Simulation summary

Zn2HfO4 (C2/m, monoclinic) by r2SCAN meta-GGA → rms displacement at 298 K (O, a) 0.086 Å, rms displacement at 298 K (O, b) 0.076 Å, rms displacement at 298 K (O, c) 0.084 Å
BiRuO4 (C2/c) by r2SCAN meta-GGA → rms displacement at 298 K (O, a) 0.086 Å, rms displacement at 298 K (O, b) 0.088 Å, rms displacement at 298 K (O, c) 0.079 Å
ν-DyBO3 by r2SCAN meta-GGA → rms displacement at 298 K (O, a) 0.084 Å, rms displacement at 298 K (O, b) 0.081 Å, rms displacement at 298 K (O, c) 0.081 Å
Bi2MgO6 (P42/mnm, tetragonal) by r2SCAN meta-GGA → rms displacement at 298 K (Bi, c) 0.054 Å, rms displacement at 298 K (Bi, perpendicular to c) 0.063 Å, rms displacement at 298 K (Mg, c) 0.066 Å, rms displacement at 298 K (Mg, perpendicular to c) 0.079 Å, rms displacement at 298 K (O, c) 0.071 Å, rms displacement at 298 K (O, perpendicular to c) 0.094 Å
KNaLaTaO5 (P4/nmm) by r2SCAN meta-GGA → rms displacement at 298 K (Ta, c) 0.067 Å, rms displacement at 298 K (Ta, perpendicular to c) 0.070 Å, rms displacement at 298 K (O, c) 0.112 Å, rms displacement at 298 K (O, perpendicular to c) 0.094 Å
Fe3Al2B2 (Cmmm, orthorhombic) by r2SCAN meta-GGA → rms displacement at 298 K (B, a) 0.057 Å, rms displacement at 298 K (B, b) 0.069 Å, rms displacement at 298 K (B, c) 0.065 Å
Sr2CuFeO3S (P4/nmm) by r2SCAN meta-GGA → rms displacement at 298 K (Sr, c) 0.076 Å, rms displacement at 298 K (Sr, perpendicular to c) 0.081 Å, rms displacement at 298 K (Cu, c) 0.124 Å, rms displacement at 298 K (Cu, perpendicular to c) 0.134 Å, rms displacement at 298 K (Fe, c) 0.073 Å, rms displacement at 298 K (Fe, perpendicular to c) 0.064 Å
Ag2BeSnSe4 (I-4, tetragonal) by r2SCAN+rVV10 → rms displacement at 298 K (Ag, c) 0.188 Å, rms displacement at 298 K (Ag, perpendicular to c) 0.181 Å, rms displacement at 298 K (Be, c) 0.128 Å, rms displacement at 298 K (Be, perpendicular to c) 0.125 Å, rms displacement at 298 K (Sn, c) 0.115 Å, rms displacement at 298 K (Sn, perpendicular to c) 0.113 Å